First-principles data

TaPdPt₃ (#15) | r2SCAN | abs. cross section per particle volume (small sphere in water, 400–700 nm) 9.4 μm²/μm³ | abs. cross section per particle volume (small sphere in water, 700–1350 nm) 4.4 μm²/μm³
CIPS (CIPS) | r2SCAN+rVV10 | number of electrons in occupied 3p states per S atom 4.5 | barycentre of the filled part of the S 3p band referenced to the valence band edge Ev -2.87 eV